Computed values

La₃PtAl₃Ge₂ (space group #189); r²SCAN; density of states at the Fermi level 0.53 per eV per atom
Y₃RuIn (space group #69); r²SCAN; density of states at the Fermi level 0.49 per eV per atom